Calculated properties

According to N12-SX, Mo (#191) has a calculated band gap of 0.0 eV. As measured, Mo (Im-3m) has a band gap of 0 eV (a metal, no gap).